Calculated properties

| Formula | Method | Frequency of the q = 0 transverse optical mode [cm-1] | expt. |
|---|---|---|---|
| rock-salt CaSe | optB88-vdW | 180 | zone-centre TO phonon 168 cm⁻¹ |